Calculated properties

trigonal Sn2WTi in P-3m1, No. 164 by r2SCAN => net moment per formula unit 0.23 μB
full-Heusler Co2CrSi by optB88-vdW => net moment per formula unit 4.00 μB
Ba2SrFeSe6 in I4/m by HSE06 (remark: another spin order may be lower) => net moment per formula unit 4.0 μB
MgNb4O10 in P1 by r2SCAN => net moment per formula unit 0.00 μB
rhombohedral cobalt(III) fluoride in R-3c, No. 167 by PBE (remark: not the ground state) => net moment per formula unit 2.78 μB
triclinic iron(III) titanate in P1, No. 1 by r²SCAN+U => net moment per formula unit 2.50 μB
HfZr3N4 in R-3m by r2SCAN => net moment per formula unit 0.00 μB
SmPtGa3 in I-4m2 by WC (remark: other calculations of this phase find no net moment) => net moment per formula unit 5.83 μB
tetragonal MnBaSi in P4/nmm, No. 129 by LDA (remark: other calculations of this phase find no net moment) => net moment per formula unit 2.3 μB
Ni7PtGe8 in P-1 by r2SCAN => net moment per formula unit 0.00 μB
cubic V4SiS8 in F-43m, No. 216 by r2SCAN (remark: the magnetic order is undecided) => net moment per formula unit 0.00 μB
monoclinic WSnRaO6 in Pc, No. 7 by r2SCAN => net moment per formula unit 0.00 μB